{"compound": "hexagonal molybdenum dihydride (MoH2)", "space_group": "P6₃mc, hexagonal", "method": "PBEsol, quasi-harmonic to first order, at constant pressure", "heat capacity at constant pressure at 300 K by PBEsol [J/(mol K)]": 31.5}
{"compound": "MgAgAs-type PtLuSb", "method": "PET-OMAD-S (machine-learned potential)", "wavenumber of the lowest-lying optical phonon at the Brillouin zone centre (negative if imaginary) [cm-1]": 133.0, "α_V/3 (300 K) [ppm/K]": 10.69, "mode-averaged Grüneisen parameter at T = 300 K": 1.878, "C_P(T = 300 K) [J/(mol K)]": 74.04, "entropy at 298.15 K [J/(mol K)]": 122.94}